Within r2SCAN, CaAl2Si2O7(OH)2·H2O in Cmcm is found to have a volume of the conventional unit cell of 673.4 Å³ and a number of formula units Z of 4.

MoWSe4 in Pmmn was studied in GFN1-xTB (tight binding), where its unit cell volume equals 232.0 Å³, its number of formula units Z equals 2 and its volume per atom equals 19.33 Å³.

Within r2SCAN, Li2MoTe3 in Pma2 is found to have a unit cell volume (Z = 12) of 1868 Å³.

Within PBEsol, BiCuK2F6 in P4/mmm is found to have a conventional cell volume (10 atoms) of 181.2 Å³.